Simulation summary

- Ba5CaMg6 (#71): r2SCAN convex hull distance ΔE_hull 36 meV atom⁻¹, cohesive energy of the solid 1.92 eV/atom, total density of states (TDOS) at E_F 0.85 per eV per atom, bare linear specific-heat coefficient γ_b 24.1 mJ/(mol K²), theoretical density 3.02 g cm⁻³
- BaPdZnAs2 (I-4m2): r2SCAN convex hull distance ΔE_hull 88 meV atom⁻¹, cohesive energy of the solid 3.43 eV/atom, total density of states (TDOS) at E_F 0.50 per eV per atom, bare linear specific-heat coefficient γ_b 5.85 mJ/(mol K²), theoretical density 6.85 g cm⁻³
- RuCo4Si5 (#65): PBEsol+DMFT electronic specific heat coefficient C_el/T 35.63 mJ/(mol K²)
- CuGaS2 (Pmn21): r2SCAN molar heat capacity at constant volume at 50 K 26.0 J/(mol K), molar heat capacity at constant volume at 100 K 52.8 J/(mol K), molar heat capacity at constant volume at 200 K 80.4 J/(mol K), molar heat capacity at constant volume at 298 K 90.0 J/(mol K), molar heat capacity at constant volume at 600 K 97.2 J/(mol K), molar heat capacity at constant volume at 1000 K 98.8 J/(mol K) [experiment: CuGaS2 (I-42d): heat capacity = 89.2 J/(mol K) (single crystal)]